DFT results

tetragonal YOF, oxygen vacancy (V_O), in the growth that favours it most / r2SCAN with HSE06 band edges (remark: further charges may be stable) / charge-state +2 formation energy (EF at the VB maximum) -8.10 eV / charge-state +1 formation energy (EF at the VB maximum) -3.99 eV / charge-state 0 formation energy (EF at the VB maximum) 0.62 eV / charge-state -1 formation energy (EF at the VB maximum) 6.56 eV / charge-state -2 formation energy (EF at the VB maximum) 12.70 eV
Ga4SbAs3 (P-43m), C on Sb's site, in the growth that favours it most / r2SCAN+rVV10 with HSE06 band edges / charge-state 0 formation energy (EF at the VB maximum) 1.65 eV / charge-state -1 formation energy (EF at the VB maximum) 1.68 eV